DFT results

Q: What does r2SCAN with HSE06 band edges give for an Al substitutional on Ti in TiCa$_{4}$N$_{4}$ [P-1]?
A: The transition level above valence band (0/-1) is 0.68 eV and the transition level below conduction band (0/-1) is 1.80 eV.

Q: What does DD-RSH-CAM give for the Cu self-interstitial in CuBSe$_{2}$ [Pna2$_{1}$]?
A: The transition level above valence band (+1/0) is 2.13 eV and the transition level below conduction band (+1/0) is 0.74 eV.

Q: What does PBE0 give for the complex formed by an O vacancy defect and a Hf substitutional on Zr in monoclinic zirconium oxide [P2$_{1}$/c]?
A: The transition level above valence band (+2/+1) is 4.09 eV, the transition level above valence band (+1/0) is 4.40 eV and the transition level above valence band (0/-1) is 5.39 eV.

Task: estimate the r2SCAN with HSE06 band edges result for the O self-interstitial in MgCu$_{2}$O$_{4}$ [I4$_{1}$/a].
Answer: transition level above valence band (+2/+1) 0.67 eV, transition level below conduction band (+2/+1) 1.45 eV, transition level above valence band (+1/0) 0.96 eV and transition level below conduction band (+1/0) 1.15 eV

Q: What does HSE06 give for the complex formed by a Hf vacancy defect and a Si-on-Hf antisite defect in hafnon (hafnium orthosilicate) (remark: Si_Hf–v_Hf(-4) may not be converged)?
A: The transition level above valence band (-2/-4) is 1.90 eV and the transition level below conduction band (-2/-4) is 5.34 eV.

Task: estimate the r2SCAN with HSE06 band edges result for the Hf self-interstitial in Hf$_{3}$Lu$_{4}$O$_{12}$ [P-1].
Answer: transition level above valence band (+4/+3) 3.93 eV, transition level below conduction band (+4/+3) 2.27 eV, transition level above valence band (+3/+2) 4.00 eV and transition level below conduction band (+3/+2) 2.20 eV

Task: estimate the r2SCAN with HSE06 band edges result for B on C's site in Al4CO4 [Cmc21] (remark: further charges may be stable).
Answer: transition level above valence band (+1/0) 1.38 eV, transition level below conduction band (+1/0) 3.80 eV, transition level above valence band (0/-1) 2.83 eV and transition level below conduction band (0/-1) 2.35 eV

Task: estimate the DD-RSH-CAM result for an Al substitutional on Si in NaSi (sodium silicide) [C2/c] (site 8f at 0.1 0.46 0.86) (remark: further charges may be stable).
Answer: transition level above valence band (+1/0) 0.34 eV, transition level below conduction band (+1/0) 1.50 eV, transition level above valence band (0/-1) 0.74 eV and transition level below conduction band (0/-1) 1.10 eV

Q: What does HSE06 give for the complex formed by an O vacancy defect and a Nb substitutional on Hf in baddeleyite-type hafnium dioxide?
A: The transition level above valence band (+3/+2) is 3.05 eV, the transition level below conduction band (+3/+2) is 2.64 eV, the transition level above valence band (+2/+1) is 3.51 eV, the transition level below conduction band (+2/+1) is 2.18 eV, the transition level above valence band (+1/0) is 3.87 eV and the transition level below conduction band (+1/0) is 1.81 eV.

Task: estimate the DD-RSH-CAM result for N on Ga's site in GaAl2N3 [Cc].
Answer: transition level above valence band (-1/-2) 4.63 eV and transition level below conduction band (-1/-2) 0.72 eV

Task: estimate the r2SCAN with HSE06 band edges result for a N vacancy defect in BaSiN$_{2}$ [Cmce] (site 8f at 0 0.1 0.42).
Answer: transition level above valence band (+3/+2) 0.22 eV, transition level below conduction band (+3/+2) 3.90 eV, transition level above valence band (+2/+1) 0.63 eV, transition level below conduction band (+2/+1) 3.49 eV, transition level above valence band (+1/0) 2.99 eV and transition level below conduction band (+1/0) 1.13 eV

Q: What does DD-RSH-CAM give for O vacancy in β-AgVO3 [Cm] (site 2a at 0.43 0 0.85)?
A: The transition level above valence band (+2/+1) is 0.98 eV, the transition level below conduction band (+2/+1) is 2.77 eV, the transition level above valence band (+1/-1) is 2.89 eV and the transition level below conduction band (+1/-1) is 0.86 eV.

Task: estimate the r2SCAN result for the complex formed by a La substitutional on Al and a C substitutional on Al in α-aluminium oxide.
Answer: transition level above valence band (+2/+1) 0.53 eV, transition level above valence band (+1/0) 3.61 eV, transition level above valence band (0/-1) 4.22 eV and transition level above valence band (-1/-2) 4.97 eV

Task: estimate the r2SCAN+rVV10 with HSE06 band edges result for a Te-on-Zn antisite defect in ZnMgTe$_{2}$ [I-42d].
Answer: transition level above valence band (+2/+1) 0.27 eV, transition level below conduction band (+2/+1) 2.52 eV, transition level above valence band (+1/0) 0.68 eV, transition level below conduction band (+1/0) 2.11 eV, transition level above valence band (0/-1) 1.64 eV and transition level below conduction band (0/-1) 1.15 eV

Q: What does r2SCAN with HSE06 band edges give for the S self-interstitial in Sc$_{2}$SrS$_{4}$ [Pnma] (remark: further charges may be stable)?
A: The transition level above valence band (0/-2) is 2.06 eV and the transition level below conduction band (0/-2) is 0.27 eV.

Q: What does r2SCAN give for the complex formed by a Mo vacancy defect and a F substitutional on S in 2H-molybdenum(IV) sulfide (remark: F_S–v_Mo(-3) may not be converged; at or just beyond a band edge in HSE06)?
A: The transition level above valence band (-2/-3) is 1.04 eV.

Q: What does r2SCAN give for a Hf substitutional on Te in amorphous TeO$_{2}$ (mean over sites) (remark: the same calculation in HSE06 failed its lab check; a learned potential made the glass)?
A: The transition level above valence band (+1/0) is 0.31 eV and the transition level above valence band (0/-1) is 2.24 eV.

Task: estimate the r2SCAN+rVV10 with HSE06 band edges result for a Li substitutional on Mg in InMgCuTe$_{3}$ [Cm].
Answer: transition level above valence band (0/-1) 0.22 eV and transition level below conduction band (0/-1) 1.20 eV

Q: What does r2SCAN+rVV10 with HSE06 band edges give for Li on Cd's site in MgCd4S5 [R3m] (site 3a at 0 0 0.8)?
A: The transition level above valence band (0/-1) is 0.42 eV and the transition level below conduction band (0/-1) is 1.97 eV.

Task: estimate the r2SCAN with HSE06 band edges result for a Mn substitutional on Ni in Ni$_{3}$Ta$_{2}$S$_{8}$ [Pbam] (site 4g at 0.15 0.27 0).
Answer: transition level above valence band (+1/0) 0.56 eV and transition level below conduction band (+1/0) 0.53 eV

Task: estimate the HSE06 result for a Nb substitutional on Zr in perovskite calcium zirconium sulfide.
Answer: transition level above valence band (+1/0) 1.28 eV, transition level below conduction band (+1/0) 0.75 eV, transition level above valence band (0/-1) 1.71 eV and transition level below conduction band (0/-1) 0.32 eV

Task: estimate the r2SCAN with HSE06 band edges result for an As-on-Ga antisite defect in Ga$_{27}$As$_{26}$N [P1] (site 1a at 0.26 0.52 0.93) (remark: further charges may be stable).
Answer: transition level above valence band (+2/+1) 0.44 eV, transition level below conduction band (+2/+1) 0.62 eV, transition level above valence band (+1/0) 0.82 eV and transition level below conduction band (+1/0) 0.24 eV

Q: What does r2SCAN with HSE06 band edges give for an O vacancy defect in TaCsB$_{2}$O$_{6}$ [Pmn2$_{1}$] (site 2a at 0 0.04 0.38) (remark: further charges may be stable)?
A: The transition level above valence band (+2/+1) is 3.93 eV and the transition level below conduction band (+2/+1) is 1.01 eV.

Q: What does r2SCAN+rVV10 with HSE06 band edges give for a Si substitutional on P in In$_{3}$AsP$_{2}$ [Cc] (site 4a at 0.38 0.25 0.63)?
A: The transition level above valence band (0/-1) is 0.03 eV and the transition level below conduction band (0/-1) is 1.04 eV.

Q: What does HSE06 give for a Co substitutional on Zn in PtZnSr$_{3}$O$_{6}$ [R-3c]?
A: The transition level above valence band (+1/0) is 0.46 eV, the transition level below conduction band (+1/0) is 3.93 eV, the transition level above valence band (0/-1) is 3.77 eV and the transition level below conduction band (0/-1) is 0.62 eV.

Task: estimate the HSE06 result for a Mn substitutional on Mg in pyrope (Al$_{2}$Mg$_{3}$Si$_{3}$O$_{12}$).
Answer: transition level above valence band (+2/+1) 0.12 eV, transition level below conduction band (+2/+1) 6.94 eV, transition level above valence band (+1/0) 1.63 eV and transition level below conduction band (+1/0) 5.43 eV

Task: estimate the r2SCAN+rVV10 with HSE06 band edges result for Zn on Y's site in Y2ZnSe4 [Fd-3m].
Answer: transition level above valence band (0/-1) 0.43 eV and transition level below conduction band (0/-1) 0.63 eV

Task: estimate the HSE06 result for a Mg substitutional on Na in Zn$_{2}$NaRbP$_{2}$ [P-3m1] (remark: further charges may be stable).
Answer: transition level above valence band (+1/0) 1.59 eV and transition level below conduction band (+1/0) 0.02 eV

Task: estimate the r2SCAN with HSE06 band edges result for Gd on Si's site in zinc-blende GeSi [F-43m] (remark: 4f levels left out).
Answer: transition level above valence band (0/-1) 0.58 eV and transition level below conduction band (0/-1) 0.52 eV

Task: estimate the r2SCAN with HSE06 band edges result for a Se-on-Zn antisite defect in Zn$_{3}$Se$_{2}$S [Cc] (site 4a at 0.0 0.24 0.51) (remark: further charges may be stable).
Answer: transition level above valence band (+2/+1) 0.20 eV, transition level below conduction band (+2/+1) 2.47 eV, transition level above valence band (+1/0) 0.77 eV, transition level below conduction band (+1/0) 1.90 eV, transition level above valence band (0/-2) 1.95 eV and transition level below conduction band (0/-2) 0.73 eV

Q: What does r2SCAN with HSE06 band edges give for Pt vacancy in RbPt2S3 [R-3m] (site 9e at 0.5 0 0) (remark: further charges may be stable)?
A: The transition level above valence band (+2/+1) is 0.41 eV, the transition level below conduction band (+2/+1) is 1.76 eV, the transition level above valence band (+1/0) is 0.66 eV and the transition level below conduction band (+1/0) is 1.51 eV.